Q: What does r²SCAN+SOC give for Pb5Se4Te in R3m?
A: The volume of the conventional unit cell (hexagonal axes) is 1012 Å³, the number of formula units Z is 3 and the volume per atom is 33.74 Å³.